First-principles data

| Crystal | Symmetry | System | Theory | Result |
|---|---|---|---|---|
| InAl6Sb3As4 | C2/m | at 2 GPa | r²SCAN | maximum first-shell Al–neighbour separation r_max 2.986 Å; volume strain ε_V -2.553 % |
| Ta₂Mn₃Al | Cmmm, no. 65 | - | GGA-PBEsol | maximum first-shell Al–neighbour separation r_max 3.031 Å |